- CdZnSeS [P3m1], electrons: r2SCAN + spin-orbit coupling maximum S²σ/τ at 300 K 1.5 ×10¹⁰ W/(m K² s), maximum S²σ/τ at 600 K 4.1 ×10¹⁰ W/(m K² s), maximum S²σ/τ at 900 K 7.4 ×10¹⁰ W/(m K² s)
- Mg$_{2}$BrCl$_{3}$ [R$\bar{3}$m], Mg monovacancy, Wyckoff position 3a (0, 0, 0): r2SCAN+rVV10 with HSE06 band edges number of singly occupied orbitals in the +1 charge state 1, number of singly occupied orbitals in the 0 charge state 0.00, number of singly occupied orbitals in the -1 charge state 1, number of singly occupied orbitals in the -2 charge state 0.00
- YCrTaO$_{6}$ [P$\bar{3}$1c]: r2SCAN+U EFG V$_{zz}$ (Y) -2.75 ×10²¹ V/m², electric field gradient asymmetry η at the yttrium nucleus 0.00, EFG V$_{zz}$ (Cr) 9.63 ×10²¹ V/m², electric field gradient asymmetry η at the chromium nucleus 0.00, magnitude of the Cr quadrupole coupling constant 34.9 MHz, position of the highest-frequency peak in the chromium NQR spectrum 17.5 MHz
- lithium aluminum diselenide (LiAlSe2) [#33]: r2SCAN specific heat capacity at constant volume c$_{V}$ (T = 298 K) 0.461 J/(g K)
- LiBiTe$_{2}$ [Fdd2], (111) facet: r2SCAN+rVV10 surface energy σ 0.4 J/m^2
- AgReBr$_{6}$ [R$\bar{3}$]: r2SCAN+rVV10 density of states at the Fermi level 0.43 per eV per atom
- LiSrInF$_{6}$ [P312]: HSE06 calculated electronic band gap 7.8 eV
- La2PtCu4Ga3 [P-4m2]: r2SCAN calculated fundamental gap including spin–orbit effects 0.00 eV
- BaNi$_{12}$B$_{6}$ [R$\bar{3}$m]: r2SCAN pressure shift rate of the highest-frequency vibrational mode 2.3 cm-1/GPa, Grüneisen constant of the highest-frequency vibration 0.67, lowest Grüneisen parameter among modes from 50 cm-1 upward 0.2, bulk modulus (K) 173 GPa
- Ni$_{2}$GeO$_{4}$ [Fd$\bar{3}$m], pressure: 16 GPa: vdW-DF2 mean atomic volume 10 Å³/atom
- LaZr$_{3}$ [P4/mmm]: r2SCAN resistivity–mean free path product along the worst axis 14.9 ×10⁻¹⁶ Ω m²
- CrVF$_{5}$ [C2/c]: r2SCAN+U and HSE06 wavenumber ν̃ of the most intense IR line 552 cm-1, integrated intensity of the strongest infrared absorption band 965 km/mol, total integrated IR intensity 2531 km/mol, ω$_{LO}$,max 734 cm-1
- KPb$_{2}$CeBr$_{8}$ [P2/m]: r2SCAN+U site-projected magnetic moment of Ce 1.01 μB
- Hf3Ta2NbC6 [P3m1], Ti substituting for Hf (site 2 of 3), 1 in 9: PBEsol density of states N(E) averaged over approximately E$_{F}$ ± 0.4 eV 0.258 states/eV per atom
- amorphous As25Se60Te15: r2SCAN+rVV10 (remark: a learned potential made the glass; this method failed its lab check; its conductivities tend to be low) Allen-Feldman thermal conductivity at 600 K 0.145 W/m-K
- Cu$_{2}$MoBr$_{6}$ [R$\bar{3}$]: r2SCAN+D3(BJ) mean atomic volume 26 Å³/atom
- Bi$_{6}$TeO$_{12}$ [R$\bar{3}$], Pb-for-Bi substitution, defect formation energy minimized over growth conditions: r2SCAN+rVV10 with HSE06 band edges (remark: further charges may be stable) E$_{form}$ at the VBM (q = +1) -0.22 eV, E$_{form}$ at the VBM (q = -1) 1.99 eV
- C$_{2}$HCuN$_{4}$O$_{2}$ [P2$_{1}$2$_{1}$2$_{1}$]: r2SCAN+rVV10 hole effective mass along [010] 5.3 m0, hole effective mass along the a axis 7.0 m0, hole effective mass along [001] 9.6 m0
- ScY$_{3}$Ag$_{2}$ [P4/mmm]: AM05 mean atomic volume 25 Å³/atom
- Ta$_{2}$Ni$_{9}$Zn [P4/mmm]: r2SCAN compression modulus 224 GPa
- SrCuThSe$_{4}$ [P2$_{1}$/m]: r2SCAN+rVV10 mean atoms-in-molecules (AIM) basin volume for Sr 19.1 Å³, mean atoms-in-molecules (AIM) basin volume for Cu 13.4 Å³, mean atoms-in-molecules (AIM) basin volume for Th 21.3 Å³, mean atoms-in-molecules (AIM) basin volume for Se 29.8 Å³
- V$_{12}$MoGe$_{3}$ [Pmmm]: r2SCAN shear modulus μ 83.8 GPa, Young's modulus of elasticity 220 GPa, negative ratio of transverse to axial strain 0.32, ρ 7.15 g/cc, modulus of hydrostatic compression 199 GPa, elastic anisotropy (universal index) 0.04
- Mg$_{2}$HfZr$_{7}$Zn$_{2}$ [I4mm], +1% axial strain in the [001] direction: r2SCAN mean atomic volume 22 Å³/atom
- scheelite-type CaMoO$_{4}$, Mn-for-Mo substitution: r2SCAN with HSE06 band edges (remark: further charges may be stable) E$_{ZPL}$ (hole capture, initial charge -1) 2.57 eV, E$_{rel}$ (h⁺ capture at q = -1) 0.90 eV, mean phonon energy ħω for hole capture at q = -1 74 meV, lower limit of the Huang-Rhys parameter for hole capture at q = -1 12.2, ΔE$_{b}$ (classical, nonradiative hole capture, q = -1) 0.77 eV, emission peak energy for radiative hole capture in charge state -1 1.67 eV
- Y6ZnGe2S14 [P3], (10-10) surface, ending in half a plane of Zn over 2 S, from the bulk band edges: HSE06 surface EA 3.0 eV
- Nd$_{2}$Cu$_{2}$O$_{5}$ [Pbam]: r2SCAN m$_{e}$* 1.50 m0
- Mg$_{3}$BN$_{3}$ [P4/mmm], C-for-N substitution, 2g site at (0, 0, 0.33), under growth conditions most favorable to the defect: r2SCAN with HSE06 band edges (remark: further charges may be stable) E$_{form}$ at the VBM (q = -1) 1.17 eV
- Cs$_{2}$Cu$_{2}$GeBr$_{6}$ [C2/m]: r2SCAN + spin-orbit coupling r2SCAN+SOC band gap 1.14 eV
- cubic antiperovskite Ca$_{3}$BiN, C-for-Bi substitution, defect formation energy minimized over growth conditions: r2SCAN with HSE06 band edges E$_{form}$ at the VBM (q = +1) 3.46 eV, E$_{form}$ at the VBM (q = 0) 3.44 eV, E$_{form}$ at the VBM (q = -1) 3.74 eV
- Au$_{2}$ZnGeSe$_{4}$ [I$\bar{4}$2m]: TM density of states N(E) averaged over approximately E$_{F}$ ± 0.2 eV 0.059 states/eV per atom
- GaP$_{3}$O$_{9}$ [P2$_{1}$/c]: r2SCAN B/G ratio 1.42, longitudinal speed of sound 6.43 km/s, transverse sound velocity 3.88 km/s, Debye-averaged speed of sound 4.29 km/s, Θ$_{D}$ 523 K, κ$_{L}$,min 1.3 W/m-K
- Sc$_{2}$(TeO$_{3}$)$_{3}$ [P6$_{3}$/m], T = 300 K: r2SCAN lattice contribution to the thermal conductivity 1.7 W/m-K, lattice thermal conductivity κ$_{l}$ in the absence of isotopic disorder 1.8 W/m-K, phonon thermal conductivity κ$_{ph}$ in grains of size 100 nm 1.4 W/m-K, lattice thermal diffusivity α$_{L}$ 0.92 mm²/s, volumetric specific heat at constant volume 1.89 MJ/(m³ K), heat-capacity-weighted anharmonic phonon linewidth as a percentage of frequency 3.2